Computed values

crystal & symmetry & case & functional & remark & result \\
\hline
Co1 Ni1 Pt1 Si3 & Pmm2, #25 & (100) biaxial strain, ε = +1% & DFT-r2SCAN & - & DOS near E$_F$ (about ±0.2 eV) 0.522 states/eV per atom; E(ε) − E(0) 0.702 meV atom⁻¹; mean in-plane stress (negative in compression) 0.744 GPa \\
MgNiIr$_5$CdB$_2$ & Cmmm & - & DFT-r2SCAN & - & maximum on-site magnetic moment 0.87 μB; saturation magnetic polarisation J$_s$ 0.00 T; unsigned degree of spin polarisation at E$_F$ 0.00 %; min(E$_{non}$-FM) − E$_{FM}$ -8.2 meV per magnetic atom \\
bixbyite indium oxide & - & C$_{O}$–H$_{i}$ pair & DFT-r2SCAN & - & E(+/-) - E$_{VBM}$ 1.66 eV \\
manganese gallium nitride (Mn$_3$GaN) & Pm$\bar{3}$m & (110) surface plane, MnGaN-terminated, with 2 Mn beneath & DFT-r2SCAN & - & vacuum work function 4.23 eV \\
LuHO & Pnma & - & DFT-r2SCAN & - & κ$_L$ along the highest-κ direction at room temperature (r2SCAN, BTE) 13.57 W/mK \\
PbSb2O6-type strontium metaantimonate & - & V$_{Sr}^{0}$ defect, Sr-rich & DFT-r2SCAN & - & E$_f$ (unrelaxed) 13.37 eV; change in net magnetisation 2 μB \\
Ba$_2$InSbS$_5$ & Cmc2$_1$ & - & r2SCAN+rVV10 & - & hull distance 10 meV atom⁻¹; energy of cohesion 4.28 eV/atom; crystal density 4.63 g/cc; E$_{form}$ (SOC) -1.465 eV/atom \\
PbAcCuS$_3$ & P2$_1$/m & - & r2SCAN+rVV10 & - & m$_e$* (DOS) 1.5 m0; effective density of states in the conduction band at room temperature 4.8e+19 cm^-3; energy of the next conduction band above the lowest one 0.16 eV; hole mass 3.0 m0; m$_h$* (DOS) 3.2 m0; valence-band effective DOS at room temperature 1.5e+20 cm^-3 \\
Cu$_2$GaAlO$_4$ & P$\bar{3}$m1 & - & DFT-r2SCAN & - & enthalpy of formation -1.89 eV/atom \\
tetragonal Sr$_3$Ti$_2$O$_7$(001) deposited on cubic BaTe(100) & - & - & r2SCAN+rVV10 & - & interface separation energy 0.45 J m-2; shortest nearest-neighbour distance across the interface 2.68 Å; interfacial dipole energy -0.95 eV \\
kesterite-type CZTS & - & negative charge carriers (e⁻) & r2SCAN with spin–orbit coupling & The undoped crystal's own electrons and holes change the coefficient by 10 μV/K or more up to 10¹⁸ per cm³ at 600 K and up to 10¹⁹ at 900 K, and the second set's often at heavier doping and lower temperature too. Those values hang on the gap, and on giving electrons and holes the same relaxation time. r2SCAN usually makes a gap too narrow. HSE06 gives these bands a gap of 1.32 eV & maximum power factor divided by relaxation time at room temperature with a Seebeck coefficient magnitude of at least 100 μV/K 1.3 ×10¹⁰ W/(m K² s); maximum power factor divided by relaxation time at 600 K with a Seebeck coefficient magnitude of at least 100 μV/K 4.1 ×10¹⁰ W/(m K² s); maximum power factor divided by relaxation time at 900 K with a Seebeck coefficient magnitude of at least 100 μV/K 23 ×10¹⁰ W/(m K² s) \\
Hf$_2$AlGe & P2$_1$/m & - & DFT-r2SCAN & - & elastic stiffness C11 257 GPa; elastic stiffness C12 77.4 GPa; elastic stiffness C13 89.7 GPa; elastic stiffness C22 225 GPa; elastic stiffness C23 103 GPa; elastic stiffness C33 186 GPa \\
Pd2AgB & R3m & - & DFT-r2SCAN & - & DOS at the Fermi level 0.22 per eV per atom \\
polar orthorhombic zirconia & - & Mo$_{Zr}$ defect, under the most favorable growth conditions for the defect & r2SCAN with HSE06 band edges & - & formation energy at the VBM for charge state +2 -4.33 eV; formation energy at the VBM for charge state +1 -1.84 eV; formation energy at the VBM for charge state 0 0.89 eV; formation energy at the VBM for charge state -1 4.83 eV; formation energy at the VBM for charge state -2 9.78 eV; formation energy at the VBM for charge state -3 14.80 eV \\
Sc$_3$Hf$_4$ZrN$_8$ & R$\bar{3}$m & - & DFT-r2SCAN & - & enthalpy of formation -2.06 eV/atom \\
RbCs$_2$TeH & P4/mmm & - & DFT-HSE06 & - & theoretical minimum direct band gap 2.883 eV \\
TiSn2Se6 & C2/m & - & DFT-HSE06 & - & theoretical electronic band gap 0.57 eV \\
SnPtSe$_4$ & Imma & - & DFT-PBEsol & - & Debye temperature from elastic constants 204.2 K \\
Hg$_4$Se$_3$S & Amm2 & uniaxial strain ∥ [010]: -4.5% & AM05 & - & volume 28.5 Å3/atom \\
F-43m GaP(110) on P-1 HfZrO4(001) [baddeleyite (001)] & - & - & r2SCAN+rVV10 with HSE06 band edges & - & valence band offset ΔE$_v$ (positive if lower in the substrate) 2.41 eV; conduction band offset ΔE$_c$ (positive if lower in the substrate) -0.746 eV \\
TiO$_2$ glass & - & S$_{O}$ defect, mean of the individual site values & DFT-HSE06 & this method failed its lab check; a learned potential made the glass & E(2+/+) - E$_{VBM}$ 3.50 eV; E$_{CBM}$ - E(2+/+) 0.74 eV; E(+/0) - E$_{VBM}$ 2.06 eV; E$_{CBM}$ - E(+/0) 2.18 eV; E(0/-) - E$_{VBM}$ 3.80 eV; E$_{CBM}$ - E(0/-) 0.44 eV \\
ZrVO4 & P2/c & at 300 K & r2SCAN+U & - & κ$_{lat}$ 8.7 W/mK; lattice thermal conductivity κ$_l$ in the absence of isotopic disorder 8.8 W/mK; κ$_{ph}$ with boundary scattering for 100 nm grains 6.2 W/mK; phonon thermal diffusivity D$_{ph}$ 3.0 mm²/s; isochoric heat capacity per unit volume 2.92 MJ/(m³ K); heat-capacity-weighted anharmonic linewidth-to-frequency ratio in percent 1.8 \\
Li$_2$CuAs & P6$_3$/mmc & - & DFT-HSE06 & - & theoretical electronic band gap 0.00 eV \\
Mn2V3Sb(PO4)6 & P1 & - & r2SCAN+U & - & bulk modulus 141 GPa \\
ScMnGe & P-62m & dilute Ga solute & DFT-r2SCAN & it replaces Ge; with a chemical potential of -1.44 eV for the replaced atom & heat of solution ΔH$_{sol}$ from the pure element -1.14 eV \\
Ga$_2$GeTe$_4$ & I$\bar{4}$ & - & r2SCAN+rVV10 & - & enthalpy of formation -0.18 eV/atom \\
MgY$_2$GeO$_6$ & R$\bar{3}$ & - & HLE16 & doubtful & harmonic mean of the directional hole effective masses 1.356 m0 \\
C$_6$H$_{12}$Cl$_2$CuN$_4$O$_4$ & P2$_1$/c & - & r2SCAN+rVV10 & - & m(Cu) 0.71 μB \\
PdIrSe$_4$ & P2/m & - & r2SCAN+rVV10 & - & interband imaginary permittivity ε″ at 0.5 eV 30; interband imaginary permittivity ε″ at 0.75 eV 37; interband imaginary permittivity ε″ at 1 eV 40; interband imaginary permittivity ε″ at 1.25 eV 27; interband imaginary permittivity ε″ at 1.5 eV 22; interband imaginary permittivity ε″ at 2 eV 22 \\
Fm-3m RbF(100) on P-62m SrP(10-10) & - & - & r2SCAN+rVV10 & - & interface separation energy 0.595 J m-2; shortest nearest-neighbour distance across the interface 2.42 Å; interfacial dipole energy -2.44 eV \\
Ba$_2$Zn$_{17}$ & R$\bar{3}$m & - & DFT-r2SCAN & - & per-atom electron population of the occupied Ba(5p) states 6.0; occupied Ba 5p band center relative to the Fermi level -13.14 eV; per-atom electron population of the occupied Zn(3d) states 10; occupied Zn 3d band center relative to the Fermi level -7.51 eV \\
TlSrIO6 & P-31c & - & DFT-r2SCAN & - & V$_{zz}$ at the Tl nucleus 18.7 ×10²¹ V/m²; η$_Q$(Tl) 0.00; V$_{zz}$ at the Sr nucleus -1.39 ×10²¹ V/m²; η$_Q$(Sr) 0.00; abs(C$_Q$) for Sr 10.2 MHz; highest Sr NQR frequency 1.70 MHz \\